DFT results

Within DFT (r2SCAN), HfCu₆Si₂ [P4/mmm, no. 123] is found to have a width of hyperbolic range of 0.00 eV and a mean interband ε2 from 800 to 2500 nm of 41.
Y4Ni4In [C2/m] was studied in DFT (r2SCAN), where its permittivity at 633 nm (ε1) equals -5.7 and its permittivity at 633 nm (ε2) equals 20.
Al₂SeO₆ [Pnnm, no. 58] was studied in hybrid DFT (HSE06), where its volume equals 9.4 Å³ per atom.
cesium hexachlorotitanate(III) [C2/c, no. 15] was studied in hybrid DFT (HSE06), where its theoretical least direct gap equals 2.84 eV.
Within DFT (PBEsol), MgSn₂As₂ [Cmc2₁, no. 36] is found to have a volume of 23.9 Å³ per atom.
Within DFT (r2SCAN), K₂Cr₂HAsO₁₀ [P3₂21, no. 154] is found to have a mean electron effective mass of 8.10 electron masses.
Hg3AsS4Cl [P63mc] was studied in r2SCAN+rVV10, where its rms displacement along one axis at 0 K (Hg) equals 0.045 Å, its rms displacement along one axis at 0 K (As) equals 0.046 Å, its rms displacement along one axis at 0 K (S) equals 0.054 Å and its rms displacement along one axis at 0 K (Cl) equals 0.067 Å.
Ag₄BiF₇ [C2/m, no. 12] was studied in r2SCAN+rVV10, where its electron mass (along b) equals 0.51 m_e, its electron mass (at 13° from a) equals 1.6 m_e and its electron mass (at 13° from the normal to the ab plane) equals 2.5 m_e.
Y₂InN [Cmcm, no. 63] was studied in DFT (r2SCAN), where its reflectance (450 nm) equals 44 %, its reflectance (550 nm) equals 44 %, its reflectance (633 nm) equals 45 % and its reflectance (650 nm) equals 46 %.
Within hybrid DFT (HSE06), CaY2Te2Se2 [P2/m] is found to have a theoretical least direct gap of 1.72 eV, a theoretical band gap with spin-orbit coupling of 1.47 eV and a theoretical least direct gap with spin-orbit coupling of 1.47 eV.
NaTl₃Te₂ [C2/m, no. 12] was studied in r2SCAN+rVV10, where its electrons per atom (filled shells, Tl 6s) equals 1.8, its band centre from the valence band top (filled shells, Tl 6s) equals -5.25 eV, its electrons per atom (filled shells, Tl 6p) equals 1.2, its electrons per atom (filled shells, Te 5s) equals 1.7, its band centre from the valence band top (filled shells, Te 5s) equals -10.61 eV and its electrons per atom (filled shells, Te 5p) equals 4.6.
Within DFT (r2SCAN), V4Al3 [I4/mmm] is found to have a resistivity at 300 K of 20.0 μΩ cm.
Within DFT (r2SCAN), Ca₂N₂F [C2/c, no. 15] (calculated at 300 K) is found to have a median free path (heat carriers) of 25 nm, a median speed (heat carriers) of 3.3 km/s and a median lifetime (heat carriers) of 7.0 ps.
Rb₂NaTlAs₂ [Ibam, no. 72] was studied in r2SCAN+rVV10, where its quadrupole coupling size (Na) equals 1.71 MHz, its highest NQR line (Na) equals 0.870 MHz, its field gradient Vzz (Tl) equals 3.92 ×10²¹ V/m², its field gradient's asymmetry (Tl) equals 0.39, its field gradient Vzz (As) equals -19.4 ×10²¹ V/m² and its field gradient's asymmetry (As) equals 0.02.
Within DFT (PBEsol), a neutral Zn-site vacancy (site 3 of 5) in MgZn₅S₂Se₄ [Cm, no. 8] (simulation box of 24 atoms) (remark: doubtful: the moment doesn't fit the electron count, so bands are partly filled on this k-mesh) is found to have a theoretical widest gap near the Fermi level of 1.789 eV and a theoretical gap between filled and empty levels of 0.000 eV.
La₅Se₄Br [R3̄m, no. 166] was studied in r2SCAN+rVV10, where its volume equals 28.2 Å³ per atom.
Within PET-OMat-S (machine-learned potential), NbGe2 [I4/mmm] (on the lattice of VGe2) is found to have a lowest optical phonon at the zone centre (negative if imaginary) of 190.9 cm⁻¹.
Within PET-MAD-S 1.6 (machine-learned potential), RuPd4Zn5 [P4/mmm] is found to have an elastic constant C44 of 83.93 GPa and a Poisson's ratio (Hill average) of 0.400.
CsMoO₂(NO₃)₃ [C2, no. 5] was studied in DFT (r2SCAN), where its field gradient Vzz (Mo) equals 6.18 ×10²¹ V/m², its field gradient's asymmetry (Mo) equals 0.78, its quadrupole coupling size (Mo) equals 3.29 MHz and its highest NQR line (Mo) equals 0.902 MHz.
Within DFT (r2SCAN), Rb2CoNp3O12 [R-3m] is found to have a site moments (Co) of -0.05 μB.
Fe₈₃P₁₀C₇ glass (at.%) was studied in DFT (r2SCAN) (remark: a learned potential made the glass; some cells are partly ordered), where its harmonic heat capacity (500 K) equals 0.475 J/(g K) and its harmonic heat capacity (600 K) equals 0.481 J/(g K).
HgInAsSe [R3m] was studied in r2SCAN+rVV10, where its bulk modulus equals 56 GPa.
Within r2SCAN+rVV10, orthorhombic V₃B₄ (001) grown on orthorhombic nickel monosilicide (111) is found to have a work of separation of 4.54 J/m², a shortest distance across of 2.08 Å and a contact potential of -0.26 eV.
CuGaTeSe [Cc, no. 9] was studied in r2SCAN+rVV10, where its vibrational free energy (50 K) equals 26 meV/atom, its vibrational free energy (100 K) equals 21 meV/atom, its vibrational free energy (200 K) equals -2 meV/atom, its vibrational free energy (298 K) equals -36 meV/atom, its vibrational free energy (600 K) equals -184 meV/atom and its vibrational free energy (1000 K) equals -440 meV/atom.
Within r2SCAN shifted to the HSE06 gap, LiErW₂O₈ [P2/c, no. 13] is found to have a refractive index at long wavelengths of 2.08, an electronic permittivity of 4.33, a refractive index at 589 nm of 2.13, a birefringence at long wavelengths of 0.097, a birefringence at 589 nm of 0.105 and a Abbe number of 31.
Within DFT (r2SCAN), NbCo₆Al₅ [Cmmm, no. 65] (remark: doubtful) is found to have a formation energy of -0.48 eV per atom.
Within DFT (r2SCAN), LiThF₅ [I4₁/a, no. 88] is found to have a theoretical least direct gap with spin-orbit coupling of 7.18 eV.
Pm-3m BaNbO3(100) on P-42m AgIn5Se8(001) was studied in r2SCAN+rVV10 with HSE06 band edges (remark: this method failed a lab check: a barrier's change between two metals on one substrate), where its electron barrier equals -0.16 eV and its hole barrier equals 1.34 eV.
Within r2SCAN+rVV10, La₃Pt₃Bi₄ [I4̄3d, no. 220] is found to have a reflectance (450 nm) of 43 %, a reflectance (550 nm) of 49 %, a reflectance (633 nm) of 50 % and a reflectance (650 nm) of 48 %.
Pr₂NpO₆ [Pnnm, no. 58] was studied in r2SCAN shifted to the HSE06 gap (remark: 4f levels left out), where its onset of direct absorption at 1 per μm equals 5.16 eV, its theoretical onset above band gap equals 1.08 eV, its onset of direct absorption at 10 per μm equals 5.33 eV, its direct absorption at 589 nm equals 0.00 per μm and its efficiency of an ideal solar cell 0.5 μm thick by direct absorption equals 0.0 %.
Within r2SCAN+U, KNaNi₂O₄ [P1, no. 1] is found to have a Debye mean of the sound speeds of 2.37 km/s, a highest sound speed in any direction of 7.80 km/s, a lowest sound speed in any direction of 0.90 km/s, an acoustic impedance of a polycrystal of 17.6 MRayl and a least lattice thermal conductivity at 300 K by Cahill's model of 0.83 W/(m K).
AlTe [Fm-3m] was studied in hybrid DFT (HSE06), where its volume equals 24.4 Å³ per atom.